DFT results

## orthorhombic ZnGa2Ge2O8 (Cmce, no. 64)
r²SCAN results
unit cell volume: 545.5 Å³
number of atoms in the cell: 52

## hexagonal Mn2Fe3Ge (P6_3/mmc, no. 194)
r²SCAN results
volume of the unit cell (Z = 2): 158.8 Å³